Compound; Space group; Method; States at the Fermi level [per eV per atom]
Zr6FeZn2; P-62m; r2SCAN; 1.08
Cu10GaAl6; P-31m; r2SCAN; 0.20
Sc3Ni8Cu; R3m; r2SCAN; 0.72
La3RuAl3Ge2; P-62m; r2SCAN; 0.45
Sr2RhSi3; Fmmm; r2SCAN; 0.50
ScNbZn17; R3m; r2SCAN; 0.26
Cu2Ag8In; C2/m; r2SCAN; 0.27
CaIrO3; Cmcm; r2SCAN; 0.24
KEuPd4; F-43m; r2SCAN; 1.19
YIrIn5; P4/mmm; r2SCAN; 0.31
CsCl-type cadmium(II) oxide; -; r2SCAN; 0.060
Sr2Pt3GaGe4; P-4m2; r2SCAN; 0.37